DFT results

Calculations on TbS2 (space group P4/nmm) with HSE06 (remark: 4f levels left out) yield a calculated bandgap of 0.00 eV.